ZrTiSnS6 (zirconium titanium tin sulfide) (space group No. 156) / r²SCAN+D3(BJ) / cell volume: 194.8 Å³ / number of atoms in the cell: 9
LiAgB2C2 (space group No. 44) / DFT-PBEsol / cell volume: 213.1 Å³ / number of formula units Z: 4 / volume per atom: 8.877 Å³
SnGeSc4Se8 (space group No. 160) / MACE-MPA-0 (machine-learned potential) / cell volume (hexagonal axes): 1135 Å³ / number of formula units Z: 3 / volume per atom: 27.03 Å³
CaAg5F8 (calcium silver fluoride) (space group No. 82) / DFT (r2SCAN) / cell volume (Z = 2): 378.0 Å³
Ba2Pt4Ge3As (space group No. 115) / DFT (r2SCAN) / cell volume (Z = 1): 210.0 Å³ / volume per atom: 21.00 Å³
Fe3VO6 (iron vanadium oxide) (space group No. 73) / r²SCAN+U / cell volume (80 atoms): 835.2 Å³
GdAc2O4Cl (space group No. 123) / r²SCAN+rVV10 / cell volume (8 atoms): 154.2 Å³
Ra2CdRuO6 (radium cadmium ruthenium oxide) (space group No. 225) / DFT (r2SCAN) / cell volume (Z = 4): 592.4 Å³ / volume per atom: 14.81 Å³
Ba-Pd-Pt-Ag compound BaPd2Pt2Ag (space group No. 44) / DFT (r2SCAN) / cell volume: 232.6 Å³ / number of formula units Z: 2
tetragonal perovskite KMnF3 (space group No. 140) / r²SCAN+U / cell volume: 293.0 Å³ / number of formula units Z: 4 / volume per atom: 14.65 Å³
ZrMoO2 (zirconium molybdenum oxide) (space group No. 174) / DFT-PBE / cell volume: 145.4 Å³ / number of formula units Z: 3 / volume per atom: 12.12 Å³
TiSeF8 (space group P-421c) / r²SCAN+rVV10 / cell volume (80 atoms): 1171 Å³
Ag12Sn3Sb (space group Fmm2) / DFT (r2SCAN) / cell volume (Z = 4): 1215 Å³
Mg2CdTe2Se (space group No. 36) / WC / cell volume (Z = 4): 762.1 Å³ / volume per atom: 31.75 Å³
HfAuF6 (hafnium gold fluoride) (space group No. 225) / DFT (r2SCAN) (remark: doubtful) / cell volume: 607.8 Å³ / number of formula units Z: 4 / volume per atom: 18.99 Å³
Pr2Co2Si2I (space group No. 11) / DFT (r2SCAN) / cell volume (Z = 2): 308.1 Å³
Ni8AlSi2 (space group Immm) / DFT (r2SCAN) / cell volume (22 atoms): 242.0 Å³
Ti-Ta compound TiTa (space group No. 221) / DFT-PBEsol / cell volume: 33.78 Å³ / number of atoms in the cell: 2
Zn2Ni3In (space group R-3m) / DFT (LDA) / cell volume (hexagonal axes): 242.6 Å³ / number of formula units Z: 3 / volume per atom: 13.48 Å³
Sr-Mg-Hg-In compound SrMgHg2In2 (space group No. 164) / MS1 / cell volume: 156.4 Å³ / number of atoms in the cell: 6
Li2Nb2Se3Te (space group No. 156) / MS2 / cell volume: 152.5 Å³ / number of formula units Z: 1
CoAl (space group P213) / DFT-PBE / cell volume: 96.89 Å³ / number of formula units Z: 4 / volume per atom: 12.11 Å³
wurtzite MgTe / DFT (r2SCAN) / cell volume (4 atoms): 135.2 Å³
Zr2SnB2 (space group P-6m2) / DFT-PBEsol / cell volume: 73.90 Å³ / number of formula units Z: 1